Computed values

| formula | symmetry | system | method | remark | result | lab value |
|---|---|---|---|---|---|---|
| AlP(110) [F-43m] on Si(110) [Fd-3m] | - | - | r²SCAN+rVV10 with HSE06 band edges | - | VBO (AlP relative to Si) -1.14 eV; CBO (AlP relative to Si) 0.00983 eV | the interface of AlP with Si: valence band offset = 1.35 eV (Si's edge is the higher) |
| K4Al3Si3O12 | P-43n | at 300 K | DFT (r2SCAN) | - | force from third-order IFCs as % of that from second-order IFCs at classical thermal displacements 15; four-phonon share of heat-carrying phonon scattering in per cent 12; percentage of κ_lat carried by phonon coherences 25 | - |
| chalcopyrite lithium aluminum telluride | - | Si atom occupying an Al lattice site, at the allowed chemical potentials that minimize its formation energy | r²SCAN+rVV10 with HSE06 band edges | - | defect formation energy E^f for a mid-gap Fermi level 0.90 eV | - |
| Zr2ZnN | Cmcm | - | DFT (r2SCAN) | - | calculated bandgap 0.00 eV | - |
| LiCuSnO4 | C2/m | - | hybrid DFT (HSE06) | - | calculated bandgap 2.36 eV | - |
| HfGe2O6 | C2/c | (100) surface, ending in O over Ge, O and O, from the bulk band edges | DFT (r2SCAN) | - | surface electron affinity χ 3.79 eV | - |
| MnFe3 | P6_3/mmc | - | DFT (r2SCAN) | - | lowest zone-center optical phonon frequency (negative if imaginary) 46.88 cm^-1 | - |
| γ-CuTi-type TiAg(101) surface | - | 13.5 Å slab | HISS | doubtful | electronic density of states near the Fermi level (within about 0.2 eV) 0.435 states/eV per atom | - |